Calculated properties

LaRbS6Ti2 (space group P4/mmm, tetragonal); GGA-PBEsol; conventional cell volume (10 atoms): 210.8 Å³